r2SCAN+rVV10 gives CH7ClCuN2O6 (Pnma) a magnetic moment per atom of 0.00 μ_B/atom. r2SCAN meta-GGA predicts that NbTcTe (niobium technetium telluride) (F-43m) has a magnetic moment per atom of 0.00 μ_B/atom. r2SCAN+rVV10 gives MgCuIn (F-43m) a magnetic moment per atom of 0.00 μ_B/atom. r2SCAN meta-GGA predicts that the Hg-Cd compound HgCd2 (I4/mmm) has a magnetic moment per atom of 0.00 μ_B/atom. r2SCAN+rVV10 gives Sc4AsTe3 (Cmmm) a magnetic moment per atom of 0.00 μ_B/atom. r2SCAN meta-GGA gives SiPN3 (Cc) a magnetic moment per atom of 0.00 μ_B/atom. DFT (PBEsol) gives Ca2FeO3Cl (P4/nmm) (+2% (001) biaxial strain) a magnetic moment per atom of 0.60 μ_B/atom. HSE06 hybrid DFT gives Mn3AsCl2Br (Pm) (-1.5% (010) biaxial strain) a magnetic moment per atom of 2.14 μ_B/atom. r2SCAN meta-GGA gives CeEuV2O8 (I-4m2) a magnetic moment per atom of 0.58 μ_B/atom. r2SCAN+rVV10 predicts that the Mg-Hg-Sn compound MgHgSn (F-43m) has a magnetic moment per atom of 0.00 μ_B/atom. r2SCAN meta-GGA predicts that TiFeCoGe (titanium iron cobalt germanide) (F-43m) has a magnetic moment per atom of 0.00 μ_B/atom. r2SCAN meta-GGA gives Yb2WO6 (ytterbium tungsten oxide) (P2/c) a magnetic moment per atom of 0.22 μ_B/atom. r2SCAN+U predicts that K4CaPu3O8 (potassium calcium plutonium oxide) (R-3m) has a magnetic moment per atom of 0.88 μ_B/atom. r2SCAN+rVV10 predicts that Rb2Pa2NpSe6 (rubidium protactinium neptunium selenide) (C2/m) has a magnetic moment per atom of 0.00 μ_B/atom. r2SCAN+rVV10 gives Sn2MoO7 (Ibam) a magnetic moment per atom of 0.00 μ_B/atom. HSE06 hybrid DFT predicts that the (001) surface of Mn5Co6Si (Immm) (17.8 Å film) has a magnetic moment per atom of 2.23 μ_B/atom.